Calculated properties

[r²SCAN] SrMgAg4Sn2 in R-3m: energy above the convex hull = 92 meV per atom, cohesive energy of the solid = 2.89 eV per atom, Fermi-level density of states = 0.25 per eV per atom, band-structure Sommerfeld coefficient γ_band = 4.80 mJ/(mol K²), density = 7.22 g/cm^3, heat of formation with spin-orbit effects included = -0.206 eV per atom
[r²SCAN] CaPd₂Zn₃ in P6/mmm, no. 191: energy above the convex hull = 0.0 meV per atom, cohesive energy of the solid = 3.05 eV per atom, Fermi-level density of states = 0.39 per eV per atom, band-structure Sommerfeld coefficient γ_band = 5.58 mJ/(mol K²), density = 7.20 g/cm^3
[PBEsol+DMFT] YTiC in P4/nmm, no. 129, on the lattice of YTiO: γ = 6.552 mJ/(mol K²)
[r²SCAN] TiRu₃O₈ in Immm, no. 71: specific heat c at T = 300 K = 0.471 J/(g K), Cel = 2 J/(mol K)
[r2SCAN+rVV10] amorphous Al59Si41 oxide (remark: a learned potential made the glass): vibrational entropy at 300 K = 1.65 k_B per atom, ZPVE = 97.0 meV per atom
[r2SCAN+rVV10] a-Si–B–O (29.6 at.% Si, 4.4 at.% B and 65.9 at.% O) (remark: a learned potential made the glass; the cells have voids): vibrational entropy at 300 K = 1.66 k_B per atom, ZPVE = 108 meV per atom
[PBEsol+DMFT] Zr4Ti4SiGe3 in I4mm: γ = 32.36 mJ/(mol K²)
[r²SCAN] LaNiPdSbAs in P4/nmm: energy above the convex hull = 0.0 meV per atom, cohesive energy of the solid = 4.59 eV per atom, Fermi-level density of states = 0.36 per eV per atom, band-structure Sommerfeld coefficient γ_band = 4.20 mJ/(mol K²), density = 8.38 g/cm^3, heat of formation with spin-orbit effects included = -0.969 eV per atom